First-principles data

| compound | space group | case | theory | remark | result |
|---|---|---|---|---|---|
| CaAl₁₂Si₄O₂₇ | P-3, #147 | - | DFT (r2SCAN) | - | mean Bader charge (Ca) 1.66 e; mean Bader charge (Al) 2.59 e; mean Bader charge (Si) 3.32 e; mean Bader charge (O) -1.71 e |
| IrP₃O₉ | P-1, #2 | - | DFT (r2SCAN) | - | rms displacement along one axis at 0 K (Ir) 0.028 Å; rms displacement along one axis at 0 K (P) 0.040 Å; rms displacement along one axis at 0 K (O) 0.058 Å |
| ScRhAgIn | F-43m, #216 | - | DFT (r2SCAN) | - | electrons per atom (filled shells, Sc 3d) 1.8; band centre from the Fermi level (filled shells, Sc 3d) -2.29 eV; electrons per atom (filled shells, Rh 4d) 8.5; band centre from the Fermi level (filled shells, Rh 4d) -2.19 eV; electrons per atom (filled shells, Ag 4d) 9.7; band centre from the Fermi level (filled shells, Ag 4d) -5.63 eV |
| Ba₂AuGe₃ | Fmmm, #69 | - | DFT (r2SCAN) | - | permittivity at 633 nm (ε1) 4.0; permittivity at 633 nm (ε2) 16 |
| Ag₂InGaTe₄ | I-4, #82 | substitutional vanadium on the Ga site | DD-RSH-CAM | - | transition level below conduction band (0/-1) 0.77 eV |
| Cs₄La₃ErS₈ | R-3m, #166 | - | hybrid DFT (HSE06) | 4f levels left out | computed band gap 3.2 eV |
| Cu₆MgS₆ | R-3m, #166 | - | DFT (r2SCAN) | - | permittivity at 633 nm (ε1) 5.1; permittivity at 633 nm (ε2) 1.6 |
| Ga₅Sn₂ | C2/m, #12 | - | DFT (r2SCAN) | - | energy of formation 0.1 eV per atom |
| cubic scandium oxide | - | N–vacancy defect pair (NO–VO) | DFT (r2SCAN) | N_O–v_O(+6) may not be converged | transition level above valence band (+6/+4) -0.03 eV |
| TiAuGa₂ | P4/mmm, #123 | - | DFT (r2SCAN) | - | bulk modulus 131 GPa |
| Ba₃Pd₈Au | R3m, #160 | - | DFT (r2SCAN) | - | colour CIELAB (L*) 75; colour CIELAB (a*) -1; colour CIELAB (b*) 1; colour CIELAB (C*) 1 |
| TiNbMnRu | P4mm, #99 | - | DFT (r2SCAN) | - | nearest neighbours (Nb–Mn) 2.62 Å; nearest neighbours (Ti–Mn) 2.62 Å; nearest neighbours (Ti–Ru) 2.66 Å |